crystal; space group; functional; result
ZrZnK₂Se₃S; Pm; r2SCAN meta-GGA; "shear modulus μ 20 GPa; E-modulus 52 GPa"
InZnHf₄N₂; P6̄m2; r2SCAN meta-GGA; "shear modulus μ 100 GPa; E-modulus 248 GPa; Poisson's ratio ν 0.24; mass density 11.9 g cm⁻³; bulk modulus 156 GPa; universal elastic anisotropy (AU) 0.11"